Computed values

formula  space group  functional  calculated bandgap energy [eV]
MgSn2O2Cl2  C2/m  HISS  3.31